Calculated properties

According to r2SCAN, PtGeS [P2_13, No. 198] has an elastic constant (C11) of 300 GPa, an elastic constant (C12) of 70.7 GPa and an elastic constant (C44) of 72.4 GPa.
According to HSE06, K2LiVO4 [C2/m, No. 12] has a computed band gap of 5.65 eV.
When unstrained RhSn2 (C16, I4/mcm) is measured, the band gap is 0 eV (a metal, no gap). According to vdW-DF-cx, RhSn2 [I4/mcm, No. 140] (under biaxial strain of +2% in the (001) plane) has a computed band gap of 0.00 eV.
At the r2SCAN level, AuCu3-type UGe3 shows an electrons per atom (filled shells, Ge 4p) of 2.3 and a band centre from the Fermi level (filled shells, Ge 4p) of -3.34 eV.
At the r2SCAN level, RhGa3(100) surface [P4_2/mnm, No. 136] (outermost layer 2 Ga, subsurface 2 Ga and Rh) shows a work function of 4.58 eV.
According to HSE06 + SOC, n-type carriers in MgGaAlTe3Se [P1, No. 1] has a Seebeck coefficient at 600 K (doping 1e+18 per cm³) of -504 μV/K, a Seebeck coefficient at 600 K (doping 1e+19 per cm³) of -311 μV/K, a Seebeck coefficient at 600 K (doping 1e+20 per cm³) of -151 μV/K and a Seebeck coefficient at 600 K (doping 1e+21 per cm³) of -61 μV/K.
At the r2SCAN+rVV10 level, Ba2SiSe4 [P2_1/m, No. 11] shows a nearest neighbours (Si–Se) of 2.26 Å and a nearest neighbours (Ba–Se) of 3.22 Å.
At the r2SCAN + SOC level, n-type carriers in KY(BH4)4 [Cmcm, No. 63] shows a Seebeck coefficient at 300 K (doping 1e+18 per cm³) of -612 μV/K, a Seebeck coefficient at 300 K (doping 1e+19 per cm³) of -414 μV/K, a Seebeck coefficient at 300 K (doping 1e+20 per cm³) of -221 μV/K and a Seebeck coefficient at 300 K (doping 1e+21 per cm³) of -67 μV/K.
According to r2SCAN+rVV10, Rb2CuCl3 [Pnma, No. 62] has an electron density of states mass of 0.43 m_e, an effective density of conduction states at 300 K of 7.1e+18 per cm³, a distance to the next conduction band of 0.66 eV, a hole mass of 7.4 m_e, a hole density of states mass of 13 m_e and an effective density of valence states at 300 K of 1.2e+21 per cm³.
According to PBEsol+SOC, NiCo5Ge3 [P6_3/mcm, No. 193] (at p = 6 GPa) has a density of states within about 0.4 eV of the Fermi level of 1.035 states/eV per atom, a largest spin moment on one atom of 0.449 μB and a largest orbital moment on one atom, in size of 0.040 μB.
At the r2SCAN level, ScIr2Ga [P4/mmm, No. 123] shows an absorption of a small sphere in water (400 to 700 nm) of 13 μm²/μm³ and an absorption of a small sphere in water (700 to 1350 nm) of 5.0 μm²/μm³.
According to r2SCAN, Bi2OS2 [Cmc21] has an elastic constant (C11) of 111 GPa, an elastic constant (C12) of 32.5 GPa, an elastic constant (C13) of 26.8 GPa, an elastic constant (C22) of 69.1 GPa, an elastic constant (C23) of 42.3 GPa and an elastic constant (C33) of 52.1 GPa.
According to r2SCAN and r2SCAN+rVV10, MgCd3S4 [P-43m] has an electronic permittivity of 4.95, an ionic permittivity of 3.14, a refractive index of 2.22, a birefringence of 0.000, a reflectance below the gap of 0.144 and an electronic polarisability of 26.4 Å³ per formula unit.
At the r2SCAN + SOC level, KLiSr2Cl6 [R3] shows a valence spin splitting of 0.00 meV and a conduction spin splitting of 0.00 meV.
At the r2SCAN level, AlPO4 [P21] (remark: signs depend on the cell's orientation) shows a second-harmonic coefficient (d16) of 0.22 pm/V, a second-harmonic coefficient (d22) of -0.14 pm/V, a second-harmonic coefficient (d14) of -0.09 pm/V and a second-harmonic coefficient (d23) of -0.02 pm/V.
According to r2SCAN, NiRhPt6 [P4/mmm] has a mean interband ε2 from 800 to 2500 nm of 66.
At the r2SCAN level, Hf3NiRhAuAl3 [P-6, No. 174] shows a states at the Fermi level per eV per atom of its element (Hf 5d) of 0.32, a states at the Fermi level per eV per atom of its element (Ni 3d) of 0.18, a states at the Fermi level per eV per atom of its element (Rh 4d) of 0.19, a states at the Fermi level per eV per atom of its element (Au 5d) of 0.066 and a states at the Fermi level per eV per atom of its element (Al 3p) of 0.11.
According to r2SCAN, Pb6S5 [C2/m, No. 12] has a lattice constant a of 7.181 Å, a lattice constant b of 12.46 Å, a lattice constant c of 7.243 Å, a density of 7.623 g/cm³, a mean distance to the nearest neighbour of 2.944 Å and a β of the conventional cell of 109.3 °.
At the r2SCAN level, BaYb2O4 [Pnma, No. 62] shows an elastic constant (C44) of 65.3 GPa, an elastic constant (C55) of 65.1 GPa and an elastic constant (C66) of 58.8 GPa.
According to r2SCAN, RhIn2Sn [Cmcm, No. 63] has a field gradient Vzz (Rh) of -2.53 ×10²¹ V/m², a field gradient's asymmetry (Rh) of 0.66, a field gradient Vzz (In) of -3.41 ×10²¹ V/m², a field gradient's asymmetry (In) of 0.19, a quadrupole coupling size (In) of 63.6 MHz and a highest NQR line (In) of 10.6 MHz.
At the r2SCAN level, MgZnS2 [Pmc21] (-3.6% uniaxial strain along [010], other dimensions held) shows a hole mass (harmonic mean over directions) of 0.672 m_e, an energy relative to the unstrained cell of 9.525 meV/atom and a uniaxial stress, positive in tension of -3.943 GPa.
According to r2SCAN, CaPd3Sn [Cmcm, No. 63] has a width of hyperbolic range of 0.00 eV and a mean interband ε2 from 800 to 2500 nm of 38.
According to r2SCAN, LaPd2InGa2 [P-3m1, No. 164] has a states at the Fermi level per eV per atom of its element (La 5d) of 1.08, a states at the Fermi level per eV per atom of its element (La 4f) of 0.10, a states at the Fermi level per eV per atom of its element (Pd 4d) of 0.28, a states at the Fermi level per eV per atom of its element (In 5s) of 0.029, a states at the Fermi level per eV per atom of its element (In 5p) of 0.45 and a states at the Fermi level per eV per atom of its element (Ga 4s) of 0.038.
At the r2SCAN level, Sc2Cu4Be3 [Fmmm] shows a mean Bader basin volume (Sc) of 10.6 Å³, a mean Bader basin volume (Cu) of 17.6 Å³ and a mean Bader basin volume (Be) of 7.0 Å³.